DFT results

r2SCAN meta-GGA gives Fe₃Sn₇ (Im3̄m) a unit-cell volume of 839.6 Å³, a number of formula units Z of 4 and a volume per atom of 20.99 Å³. r2SCAN meta-GGA gives IrPd₃Al₄ (P4/mmm) a cell volume V (Z = 1) of 112.0 Å³ and a volume per atom of 14.00 Å³.